## monoclinic Bi2Fr2Pb (space group C2/m, monoclinic)
r2SCAN+rVV10 results
average Bader volume per Fr atom: 45.3 Å³
average Bader volume per Pb atom: 38.1 Å³
average Bader volume per Bi atom: 48.0 Å³